formula; space group; method; result
tetragonal Zn2CuV; P4/mmm; DFT-r2SCAN; "field gradient Vzz (V) 1.07 ×10²¹ V/m²; field gradient's asymmetry (V) 0.00; quadrupole coupling size (V) 1.35 MHz; highest NQR line (V) 0.289 MHz; field gradient Vzz (Cu) 2.42 ×10²¹ V/m²; field gradient's asymmetry (Cu) 0.00"
orthorhombic Al4ZnHf; Cmmm; DFT-r2SCAN; "field gradient Vzz (Hf) -0.59 ×10²¹ V/m²; field gradient's asymmetry (Hf) 0.35; quadrupole coupling size (Hf) 48.1 MHz; highest NQR line (Hf) 10.2 MHz; field gradient Vzz (Zn) 5.72 ×10²¹ V/m²; field gradient's asymmetry (Zn) 0.15"